First-principles data

With DFT-PBEsol, we obtain for HfTiNbC3 (I4mm) a cell volume of 133.0 Å³ and a number of formula units Z of 2. With DFT-PBEsol, we obtain for Co2Ag3 (R-3m) a cell volume (hexagonal axes, Z = 3) of 214.4 Å³ and a volume per atom of 14.29 Å³. Calculations on (H3O)LiSeO4 (Cc) with DFT (r2SCAN) yield a cell volume (40 atoms) of 463.6 Å³. With DFT (r2SCAN), we obtain for Y3ScO6 (R-3) a cell volume (hexagonal axes, 60 atoms) of 846.0 Å³. Calculations on Li2BaTh3Ge4 (R-3m) with DFT (r2SCAN) yield a cell volume (hexagonal axes, 30 atoms) of 789.0 Å³ and a volume per atom of 26.30 Å³. With DFT-PBEsol, we obtain for MoVC2 (R-3m) a cell volume (hexagonal axes) of 113.6 Å³, a number of formula units Z of 3 and a volume per atom of 9.468 Å³. Calculations on cubic perovskite TlNiF3 (Pm-3m) with r²SCAN+U yield a cell volume of 68.30 Å³, a number of atoms in the cell of 5 and a volume per atom of 13.66 Å³. Calculations on GaYN2 (Cm) with DFT-PBE yield a cell volume (Z = 6) of 352.7 Å³. Calculations on Li2SnO3 (Cmc21) with SevenNet-0+D3(BJ) (machine-learned potential) yield a cell volume of 287.9 Å³ and a number of formula units Z of 4. Calculations on Ba3Ho2P4S16 (Pbcn) with r²SCAN+D4 yield a cell volume (100 atoms) of 2472 Å³ and a volume per atom of 24.72 Å³. Calculations on ScRhCd4 (F-43m) with DFT-PBEsol yield a cell volume of 452.3 Å³ and a number of atoms in the cell of 24. Calculations on V2MoSi2 (P4/mbm) with DFT (r2SCAN) yield a cell volume of 134.0 Å³ and a number of formula units Z of 2. With r²SCAN+rVV10, we obtain for Rb2CePuS4 (P2/m) a cell volume of 232.2 Å³ and a number of atoms in the cell of 8. With DFT-PBE, we obtain for K4SnS4 (P-43m) a cell volume (Z = 1) of 286.9 Å³. With MACE-MPA-0 (machine-learned potential), we obtain for Ta2GeSi3 (Amm2) a cell volume of 180.4 Å³ and a number of formula units Z of 2. With rVV10, we obtain for Li2In2SiSe6 (Cc) a cell volume of 1146 Å³ and a number of formula units Z of 4. Calculations on Ag3Pd2Sn (C2) with DFT-PBEsol yield a cell volume of 198.8 Å³, a number of formula units Z of 2 and a volume per atom of 16.56 Å³. Calculations on Cd2ZnCl6 (C2/m) with PBE+D3(BJ) yield a cell volume (Z = 2) of 427.6 Å³ and a volume per atom of 23.75 Å³. With DFT-PBEsol, we obtain for VNiRh4Ga2 (P4/mmm) a cell volume of 104.3 Å³ and a number of atoms in the cell of 8. Calculations on BaSnGe3O9 (P-6c2) with rigid-ion Morse (force field) yield a cell volume (28 atoms) of 449.3 Å³. Calculations on Nb3MoSe2Te6 (P3m1) with r²SCAN+rVV10 yield a cell volume (12 atoms) of 307.1 Å³. Calculations on NiSiSb (P21/c) with DFT (r2SCAN) yield a cell volume of 205.0 Å³, a number of formula units Z of 4 and a volume per atom of 17.08 Å³. Calculations on SnZnO2 (P4/nmm) with DFT (LDA) yield a cell volume of 113.6 Å³, a number of atoms in the cell of 8 and a volume per atom of 14.20 Å³. Calculations on Zr4Ti2O3 (C2/m) with AM05 yield a cell volume of 261.5 Å³, a number of formula units Z of 2 and a volume per atom of 14.53 Å³. Calculations on In4NAs3 (Amm2) with PET-OMAD-S (machine-learned potential) yield a cell volume of 394.5 Å³ and a number of atoms in the cell of 16. Calculations on cubic perovskite PbTiO3 with AM05 yield a cell volume (Z = 1) of 60.13 Å³ and a volume per atom of 12.03 Å³. With PET-OMat-S+D3(BJ) (machine-learned potential), we obtain for In2Ga2SSe3 (P3m1) a cell volume of 208.8 Å³ and a number of formula units Z of 1. Calculations on Hf3S2SeTe3 (R3) with rVV10 yield a cell volume (hexagonal axes, 27 atoms) of 744.1 Å³. With PET-OMat-S (machine-learned potential), we obtain for WP (Fm-3m) a cell volume of 123.4 Å³ and a number of formula units Z of 4. Calculations on Sn2SrCaTi4O12 (I4/mmm) with SevenNet-0 (machine-learned potential) yield a cell volume of 489.2 Å³, a number of atoms in the cell of 40 and a volume per atom of 12.23 Å³. Calculations on Rb4K2Be2O5 (C2/m) with DFT (r2SCAN) yield a cell volume (26 atoms) of 480.2 Å³ and a volume per atom of 18.47 Å³. With DFT-PBEsol, we obtain for Mg4SnS2Se3 (R-3m) a cell volume (hexagonal axes) of 610.5 Å³ and a number of atoms in the cell of 30.